Calculated properties

At the DFT (r2SCAN) level, neutral Fe on the Ga site (FeGa) in FeCo<sub>2</sub>Ga<sub>4</sub> (space group I4/mmm, tetragonal) (supercell of 28 atoms) (remark: doubtful: two programs disagree under PBEsol) shows a density of states within about 0.4 eV of the Fermi energy of 0.449 states/eV per atom, a total magnetic moment per cell of 2.292 Bohr magnetons and a maximum local spin moment of 3.078 Bohr magnetons.